Simulation summary

formula & space group & case & functional & result & experimental value \\
\hline
CaTe & F-43m & - & AFQMC & cohesive energy 3.671 eV per atom & CaTe (Fm-3m): cohesive energy 662 kJ/mol, or 3.43 eV per atom (heats of formation) \\
rhombohedral ZnAl4As4Se & #160 & valence-band holes & r2SCAN+SOC & largest ratio of power factor to scattering time at 300 K 3.7 ×10¹⁰ W/(m K² s) & - \\
monoclinic MgV2P2O10 & #12 & +2% uniaxial strain along [010], other dimensions held & HSE06 hybrid DFT & average nearest-neighbor distance 1.582 Å; shortest bond length from V to its first coordination sphere 1.594 Å; longest V bond length in the first coordination shell 1.594 Å & - \\
Ag2BiCuF8 & P-1 & - & r2SCAN+U & shortest Cu–F bond length 1.88 Å; shortest Ag–F bond length 2.21 Å; shortest Bi–F bond length 2.30 Å & - \\